## Cs2SrMnI2Br4 (No. 139)
DFT-r2SCAN results
cell volume (20 atoms): 790.2 Å³
volume per atom: 39.51 Å³

## Zr2PdSb3 (No. 115)
OFR2 results
unit cell volume (6 atoms): 132.3 Å³
volume per atom: 22.05 Å³

## BaSrS2O8 (No. 164)
DFT (LDA) results
volume of the unit cell: 193.3 Å³
number of formula units Z: 1
volume per atom: 16.11 Å³

## Ti3NbRu4 (No. 123)
DFT-PBEsol results
volume of the conventional unit cell: 115.6 Å³
number of atoms in the cell: 8